According to HSE06, LiSn2IBr4 [C2/m] has a calculated minimum direct band gap of 2.98 eV, a bandgap calculated with spin–orbit coupling (SOC) of 2.79 eV and a calculated smallest direct gap including spin–orbit coupling (SOC) of 2.79 eV. At the r2SCAN+rVV10 level, non-crystalline Si₁₅.₄Y₁₂.₃Al₁₀.₈O₅₃.₅N₈ (remark: a learned potential made the glass) shows a dens. of 3.62 g/cm³. At the r2SCAN level, Mg2ZnSi2 [P-1] shows a 11 component of the elastic stiffness tensor in Voigt notation of 136 GPa, a 12 component of the elastic stiffness tensor in Voigt notation of 47.4 GPa, a 13 component of the elastic stiffness tensor in Voigt notation of 34.6 GPa, a 22 component of the elastic stiffness tensor in Voigt notation of 96.5 GPa, a 23 component of the elastic stiffness tensor in Voigt notation of 52.5 GPa and a 33 component of the elastic stiffness tensor in Voigt notation of 148 GPa. At the PBEsol level, SrCaMg₄Zn₂Sn₂ [Amm2] shows a bulk modulus B of 43 GPa. According to r2SCAN+rVV10 with HSE06 band edges, the tetragonal Sm₂O₂Te(103)/cubic Y₃Al₅O₁₂(110) heterojunction (remark: 4f levels left out) has a hole barrier from the film into the substrate of 3.28 eV and an electron barrier from the substrate into the film of -0.94 eV. At the r2SCAN+rVV10 level, La2Ge2Se [R-3m] shows a real part of the relative permittivity at 633 nm of -7.6 and an imaginary dielectric function ε_2(633 nm) of 14. At the r2SCAN+rVV10 level, a film of face-centered cubic Au(111) on cubic K₂Pt(111) (remark: this method failed a lab check: work of separation) shows a work of separation of 0.95 J/m². According to LDA, MgPdI₄ [P-1] has a net spin moment of 0.0 Bohr magnetons per atom. According to HSE06, the (Hᵢ + Hᵢ) complex in α-quartz SiO₂ [P3₂21] has a pair binding energy (Hᵢ (q = -1) + Hᵢ (q = +1) -> (Hᵢ-Hᵢ) (q = 0), positive means attraction) of 3.70 eV. According to HSE06, CsInBiH [P3m1] (+1% biaxial strain in the (0001) plane) has a median energy of optical transitions of 3.239 eV, an E_strained − E_unstrained of 1.024 meV/atom and an average in-plane stress (tensile positive) of 0.548 GPa. According to r2SCAN, YbPd3 [Pm-3m] has a maximum spin moment within an atomic sphere of 0.61 μB. According to r2SCAN+rVV10, AgScSnSe4 [Imma] has a reflectance (λ = 450 nm) of 32 %, a reflectance (λ = 550 nm) of 32 %, a reflectance (λ = 633 nm) of 29 % and a reflectance (λ = 650 nm) of 29 %. According to HSE06, MgHgSeS [P3m1] has a calculated minimum direct band gap of 1.51 eV. According to optB88-vdW, MoVS₃Te [P3m1] has a density of states N(E) averaged over approximately E_F ± 0.2 eV of 0.275 states/eV per atom, a spin polarisation near the Fermi level of -51.28 % and a largest local magnetic moment (spin contribution) of 0.701 μB. According to PBEsol, SrPbCl₆ [R-3m] (on the lattice of SrPtCl6) has a calculated direct band gap of 0.880 eV. According to HSE06, Th2PON [P3m1] has a calculated bandgap energy of 2.0 eV. According to r2SCAN, the (110) Sc₄RhPd₃ surface [P4/mmm] (9.1 Å film) has a γ_surf of 1.3 J/m². According to r2SCAN, Ti₂GaAl₂ [P4/m] has a N(E_F) of 0.55 per eV per atom. According to r2SCAN, CaF2-type PtAl₂ (+3.38% shear strain between [001] and [110]) has a minimum optical phonon frequency ω_min at the Γ point (imaginary modes negative) of 232.3 cm⁻¹. According to r2SCAN+rVV10, a film of orthorhombic Ir₂Si(001) on fcc Cu(111), lattice match 3 has a work of separation of 3.30 J/m², a smallest cross-interface atomic separation of 2.37 Å and an interfacial contact potential of 0.0467 eV. At the r2SCAN+U level, CrUO₄ [Pbcn] (at 300 K) shows a median phonon mean free path for heat conduction of 67 nm, a median group velocity v_g of the heat carriers of 2.5 km/s and a median lifetime of the phonons responsible for heat conduction of 23 ps. At the r2SCAN level, Cs2LiCu3F12 [R-3m] shows a net spin moment of 0.0 Bohr magnetons per atom. At the r2SCAN level, half-Heusler YNiBi [F-43m] shows a slope of E_g(T) at 300 K from lattice expansion alone of -0.01 meV/K, a thermal-expansion term of the zero-point band-gap renormalisation of -1 meV and a lattice-expansion term of the band-gap renormalisation at 300 K of -4 meV. At the r2SCAN level, NaRhF₆ [R-3] shows a spin polarisation near the Fermi level of -100 % and a largest local magnetic moment (spin contribution) of 1.231 μB. According to r2SCAN+rVV10, Mg₂HgCdS₄ [I-42m] has a mass per unit volume of 4.27 g/cm³, an energy relative to the most stable decomposition products of 44 meV/atom and a cohesion energy of 3.31 eV/atom. At the r2SCAN level, La₂Pt [Pnma] shows a minimum unscreened ħω_p over polarizations of 2.33 eV, a lowest plasmon excitation energy of 10.91 eV, a quasi-static Q_LSPR (−ε_1/ε_2) at 633 nm of 0.41, an α_s (opaque sample) of 41 % and a visible transmittance T_vis at a film thickness of 10 nm of 30 %. According to HSE06 + spin-orbit coupling, the ZnCdSe (Zn content 31.25%)/ZnMgSe (Zn content 25%) heterojunction, (001) orientation, at the in-plane lattice constant of InP has an electron barrier from the first layer into the second layer of 0.883 eV, a hole barrier from the first layer into the second layer of 0.669 eV, a calculated bandgap of the first layer of 1.556 eV and a calculated bandgap of the second layer of 3.108 eV. At the r2SCAN level, C15 HfCo2 [Fd-3m] shows a 11 component of the elastic stiffness tensor in Voigt notation of 281 GPa, a 12 component of the elastic stiffness tensor in Voigt notation of 136 GPa and a 44 component of the elastic stiffness tensor in Voigt notation of 104 GPa. As measured, it has a C11 of 256 GPa. According to Meep, on r2SCAN+rVV10, USe2Br2 [P-1] (gap: own, wavelength: 193, period: 100, width: 30, height: 150) has a WGP extinction ratio at 193 nm of 30.5 dB and a transmission of the wire grid at 193 nm of 28 %. At the r2SCAN level, L12 CrNi3 [Pm-3m] shows a μ_0M_s of 0.59 T and a spin polarization P at the Fermi energy of 90 %. According to r2SCAN, TlBSe₃ [Cc] has a 46 component of the elastic stiffness tensor in Voigt notation of -3.1 GPa. At the r2SCAN level, Ba2CaPd4In3 [P-4m2] shows an average volume per atom of 26 A^3/atom.